Simulation summary

When Fr3WH7 (Fmm2) is calculated with r²SCAN shifted to the HSE06 gap, the real part of the refractive index for E ∥ a at 589 nm is 1.96, the RI at 589 nm (along b) is 1.97 and the refractive index at 589 nm for light polarized along c is 1.94.
When interstitial Ag in amorphous La2Hf2O7 (mean over sites) is calculated with HSE (remark: this method failed its lab check; a learned potential made the glass), the U_eff (q = +1) is 3.32 eV and the U_eff (q = 0) is -0.63 eV.
We ran r²SCAN on titanium iron germanide (Ti4Fe7Ge6) (Im-3m) (remark: metallic, and in good metals electrons carry most of the heat) and found that its ratio of bulk modulus to shear modulus is 2.08, its longitudinal elastic wave velocity (v_l) is 5.34 km s⁻¹, its transverse acoustic velocity is 2.89 km s⁻¹, its Debye velocity is 3.23 km s⁻¹, its Debye temperature is 401 K and its glass limit of κ_lat is 1.1 W/(m·K).
We ran PET-OMat-S (machine-learned potential) on magnesium nickel sulfide (MgNi3S4) (P-43m) ([001], [110] shear strain component = +4.5%) and found that its lowest optical phonon frequency at Γ (imaginary shown as negative) is 88.51 cm⁻¹.
When Ra2Pt2Cu intermetallic (Immm) is calculated with GGA-PBEsol, the density is 11.84 g/cm3 and the electronic density of states at the Fermi level N(E_F) is 0.35 per eV per atom.
We ran WC on lead zinc telluride (Pb3Zn4Te7) (Cm) (remark: doubtful: it includes the strain energy of another functional's geometry) and found that its E_f is -0.2 eV per atom.
We ran r²SCAN on manganese aluminum silicide (Mn6AlSi) (P4/mmm) (remark: metallic, and in good metals electrons carry most of the heat) and found that its ratio of bulk modulus to shear modulus is 1.33, its longitudinal elastic wave velocity (v_l) is 5.90 km s⁻¹, its transverse acoustic velocity is 3.62 km s⁻¹, its Debye velocity is 4.00 km s⁻¹, its Debye temperature is 505 K and its glass limit of κ_lat is 1.3 W/(m·K).
When ZrRhPdSn (F-43m) is calculated with r²SCAN, the average Bader volume of Zr is 13.2 Å³, the average Bader volume of Rh is 19.9 Å³, the average Bader volume of Pd is 18.5 Å³ and the average Bader volume of Sn is 18.4 Å³.
When a (100)-oriented surface of TaRh2Zn intermetallic (I4/mmm) (6.1 Å thick film) is calculated with r²SCAN, the average nearest-neighbour interatomic distance is 2.629 Å, the separation of the film's two opposite outermost atomic planes is 4.381 Å and the closest atom–atom distance is 2.586 Å.
We ran GGA-PBEsol on ordered MgS0.5Se0.5 (P-4m2) and found that its lowest optical phonon frequency at Γ (imaginary shown as negative) is 96.49 cm⁻¹, its lattice thermal conductivity (κ_xx + κ_yy + κ_zz)/3 at room temperature is 15.07 W/(m·K), its κ_L perpendicular to c at room temperature is 16.26 W/(m·K), its κ_ph ∥ c at room temperature is 12.69 W/(m·K) and its directionally averaged lattice thermal conductivity at room temperature without isotope scattering is 15.96 W/(m·K).
When Al2 F2 O4 Si1 (Pnma) is calculated with r²SCAN, the net spin moment is 0.0 Bohr magnetons per atom.
When CuCr2O4 (I41/amd) (temperature: 300, grain: 20, mass of: Cu, mass: 16.0) is calculated with Boltzmann equation in r²SCAN+U, with Cu's mass set to 16 (remark: without scattering by spins), the directionally averaged κ_L at room temperature from the r2SCAN+U phonon BTE with one element's mass altered is 11.24 W/(m·K), the κ_L along the highest-κ_L direction with one element's mass modified (BTE, r²SCAN+U, 300 K) is 11.86 W/(m·K), the minimum over directions of the lattice thermal conductivity κ_l at room temperature from r2SCAN+U Boltzmann transport with mass substitution on one element is 10.02 W/(m·K), the κ_L,max/κ_L,min at room temperature with the mass of one element modified (r²SCAN+U, BTE) is 1.18, the r2SCAN+U BTE mean phonon thermal conductivity κ_ph at room temperature with no isotope disorder and the mass of one element substituted is 11.28 W/(m·K) and the a-axis lattice thermal conductivity at room temperature (BTE, r2SCAN+U, atomic mass of one element modified) is 11.86 W/(m·K).
When a neutral missing Bi atom in palladium gold bismuth antimonide (Pd3AuBi2Sb6) (R-3) (48-site supercell) is calculated with r²SCAN, the mean outward relaxation of the nearest neighbours around the defect is -0.209 Å and the maximum change in position of a host atom is 0.833 Å.
When the (11-1) surface of YTaO4 (P21/c) (ending in O over O and O) is calculated with r²SCAN, the vertical relaxation of surface oxygen (negative towards the centre of the slab) is 0.00 Å.
We ran r²SCAN+rVV10 on SrInSnBi intermetallic (Pmmm) and found that its rigidity modulus is 19.6 GPa, its modulus of elasticity is 51.0 GPa, its Poisson ratio (ν) is 0.30, its density is 7.51 g/cm3, its incompressibility K is 42.8 GPa and its A_U is 0.41.
We ran r²SCAN on Y3Pt2Si3 (Cmcm) and found that its volume per atom is 20 A^3/atom.
We ran HSE on silver tungsten oxide (Ag26W7O34) (P2) and found that its computed direct gap E_g^dir is 1.46 eV, its density is 7.33 g/cm3 and its energy relative to competing phases is 27 meV/atom.
When Be1 Cd1 P4 Pb1 Sn1 (I-4) is calculated with r²SCAN (remark: doubtful: the gap is so narrow that the bands may be inverted), the average electron effective mass is 0.19 m₀.
When undoped ZnSe (wurtzite, P63mc) is measured, the band gap is 2.8 eV. When Cr incorporated on the Zn sublattice in wurtzite ZnSe (P63mc) (1 out of 18) is calculated with HSE (remark: doubtful), the computed largest energy gap near the Fermi level is 1.701 eV and the computed occupied-unoccupied gap is 1.701 eV.
We ran r²SCAN on the Ba 3d core level of rhombohedral BaTiO3 (reference: barium, in space group 229) and found that its binding energy with respect to the top of the valence band is 777.21 eV, its core-level shift is -3.29 eV, its initial-state CLS is -5.05 eV and its final-state contribution to the core-level shift is 1.76 eV.
When orthorhombic MgTi2O5(001) with a tetragonal SnO(001) overlayer is calculated with r²SCAN+rVV10 with HSE06 band edges, the valence-band edge of SnO above that of MgTi2O5 is 2.09 eV and the conduction-band edge of SnO above that of MgTi2O5 is -2.12 eV.
We ran HSE on K2HgGeTe4 (I-42m) and found that its net spin moment is 0.0 Bohr magnetons per atom.
We ran r²SCAN+rVV10 on amorphous Ta59Bi41 oxide (remark: a learned potential made the glass; this method failed its lab check; its conductivities tend to be low) and found that its Allen-Feldman thermal conductivity at 600 K is 0.698 W/(m·K).
We ran r²SCAN+rVV10 on V3O2Te4 (C2/m) and found that its exfoliation energy normalised by in-plane area is 14.8 meV/Å^2.